First-principles data

TlGa$_{4}$AsP$_{4}$ (No. 82) / r2SCAN+rVV10 / cell volume V (Z = 2) 435.2 Å³ / volume per atom 21.76 Å³
KZnAs (No. 129) / r2SCAN / cell volume V 145.3 Å³ / number of formula units Z 2